crystal & space group & method & remark & result & expt. \\
\hline
I41/amd Mo2N(001) on P-6m2 ZrTe(10-10) & - & r2SCAN+rVV10 & - & work of interfacial separation 1.27 J m⁻²; minimum distance across the interface d$_{min}$ 2.77 Å; ΔΦ (Mo$_{2}$N relative to ZrTe) -0.95 eV & - \\
CaAg2SnSe4 & I222 & r2SCAN+rVV10 and r2SCAN & - & C11 86.5 GPa; C12 22.7 GPa; C13 33.1 GPa; C22 58.7 GPa; C23 23.4 GPa; C33 32.1 GPa & - \\
Ba$_{2}$NiWO$_{6}$ & Fm$\bar{3}$m & vdW-DF-cx & - & spin moment per Ni atom 1.54 μB & ordered moment 2.3 μB (perovskite, for Ni, neutron diffraction) \\
AgCu$_{6}$In & P$\bar{6}$m2 & r2SCAN+D3(BJ) & doubtful: the k-mesh, or the interpolation on it, may be too coarse & electronic density of states near the Fermi level (within about 0.4 eV) 0.242 states/eV per atom & - \\